formula & symmetry & method & remark & result \\
\hline
NaTi2Cl6 & R3 & r²SCAN+U+rVV10 & - & unit cell volume (hexagonal axes) 621.5 Å³; number of atoms in the cell 27; volume per atom 23.02 Å³ \\
Sc4Np4O11 & Pm & DFT-r2SCAN & - & unit cell volume 258.2 Å³; number of formula units Z 1; volume per atom 13.59 Å³ \\
SnGe & Amm2 & DFT-PBEsol & - & unit cell volume 362.9 Å³; number of atoms in the cell 16; volume per atom 22.68 Å³ \\
GdHg4Cd3 & Im-3m & DFT-r2SCAN & - & unit cell volume (16 atoms) 379.8 Å³ \\
C13H12F3NO2 & P21 & r²SCAN+rVV10 & - & unit cell volume (62 atoms) 576.0 Å³ \\
MoFeGa & I4mm & DFT-HSE06 & doubtful & unit cell volume (6 atoms) 77.07 Å³; volume per atom 12.85 Å³ \\
CuPt-ordered Ga2AsSb & R3m & DFT-PBEsol & - & unit cell volume (hexagonal axes) 309.4 Å³; number of atoms in the cell 12; volume per atom 25.79 Å³ \\
SrTa2O6 & Pbam & DFT-PBE & - & unit cell volume 247.7 Å³; number of formula units Z 2 \\